Computed values

Ca2RuAl3 (space group R-3m) by r2SCAN meta-GGA → distance to the convex hull 107 meV atom⁻¹, atomization energy per atom 3.92 eV/atom, density of states at the Fermi energy 0.62 per eV per atom, bare electronic specific heat coefficient γ 8.70 mJ/(mol K²), crystal density 3.70 g/cc
Ta6RhSn (space group Pm-3, cubic) by r2SCAN meta-GGA → distance to the convex hull 77 meV atom⁻¹, atomization energy per atom 7.21 eV/atom, density of states at the Fermi energy 1.03 per eV per atom, bare electronic specific heat coefficient γ 19.44 mJ/(mol K²), crystal density 15.27 g/cc, formation enthalpy with spin-orbit coupling -0.166 eV/atom